DFT results

compound & space group & method & remark & result \\
\hline
ZrSeTe & Cm & rVV10 & - & unit cell volume 696.5 Å³; number of formula units Z 8; volume per atom 29.02 Å³ \\
ScCo2In & Pmma & r²SCAN & - & volume of the unit cell 132.5 Å³; number of formula units Z 2 \\
rocksalt SrSe & - & r²SCAN+D3(BJ) & - & unit-cell volume (8 atoms) 242.6 Å³; volume per atom 30.32 Å³ \\
Ge2BiSb3Se8 & Cm & PET-OMat-S (machine-learned potential) & - & conventional cell volume 816.8 Å³; number of formula units Z 2 \\
Au2AgSn & R3m & HSE & - & unit-cell volume (hexagonal axes) 257.3 Å³; number of formula units Z 3 \\
stannite-type Cu2ZnSnS4 & - & LDA+U & - & volume of the unit cell 304.6 Å³; number of atoms in the cell 16 \\
Y2GeS & R-3m & HSE & - & cell volume V (hexagonal axes) 282.4 Å³; number of formula units Z 3; volume per atom 23.53 Å³ \\
Nb3TiSi2Sn2 & P3m1 & MACE-MPA-0 (machine-learned potential) & - & volume of the unit cell (Z = 1) 151.2 Å³ \\
ZrRu6P4 & P-6m2 & r²SCAN & - & volume of the unit cell (Z = 1) 150.3 Å³ \\
(C2H6)(CH4)(HCl)2(PCl2F) & P1 & r²SCAN+rVV10 & - & unit cell volume (Z = 1) 282.7 Å³ \\
Zr2Si & P6_3/mmc & r²SCAN+D3(BJ) & - & unit cell volume (Z = 2) 111.8 Å³ \\
Pa5SnSb3 & P63/mcm & r²SCAN+rVV10 & - & unit cell volume 458.5 Å³; number of formula units Z 2 \\
Na2TcPb & P3m1 & r²SCAN & - & unit-cell volume 2035 Å³; number of atoms in the cell 80 \\
Al4PAs2Sb & I-42m & PET-OMat-S (machine-learned potential) & - & conventional cell volume 388.8 Å³; number of atoms in the cell 16 \\
Nb2TiVO8 & Cmmm & PET-OMat-S (machine-learned potential) & - & cell volume 278.1 Å³; number of atoms in the cell 24 \\
CdNi2Al & P4/mmm & LDA & - & unit cell volume 50.88 Å³; number of formula units Z 1 \\
Sc4Pt2CuZn & C2/m & PET-OMAD-S (machine-learned potential) & - & unit cell volume (16 atoms) 273.9 Å³ \\
Bi2MgSe4 & Fd-3m & r²SCAN+rVV10 & - & cell volume 1641 Å³; number of atoms in the cell 56 \\
Ti3GeO8 & C2 & rigid-ion Morse (force field) & doubtful & volume of the conventional unit cell (Z = 2) 543.2 Å³ \\
Co5NiGa6 & Cmmm & PET-OMat-S (machine-learned potential) & - & unit cell volume (Z = 2) 289.4 Å³ \\
Sr3HgBr8 & R-3m & r²SCAN+rVV10 & - & unit cell volume (hexagonal axes) 1244 Å³; number of formula units Z 3 \\
Ba3In2Bi4 & C2/m & PET-OMAD-S (machine-learned potential) & - & unit cell volume 671.3 Å³; number of formula units Z 2; volume per atom 37.30 Å³ \\
PbZnSnSe4 & I-4 & PET-OMAD-S (machine-learned potential) & - & volume of the conventional unit cell (Z = 2) 421.4 Å³ \\
CaPt3O6 & Cmmm & HSE & - & volume of the unit cell (20 atoms) 234.0 Å³; volume per atom 11.70 Å³ \\